Simulation summary

With LDA, we obtain for SiSe (C2/m) an electronic density of states near the Fermi level (within about 0.2 eV) of 0.075 states/eV per atom.
Calculations on the Hf-Zn-In compound Hf₂ZnIn (P4/mmm) with r²SCAN yield an electronic density of states near the Fermi level (within about 0.2 eV) of 0.802 states/eV per atom.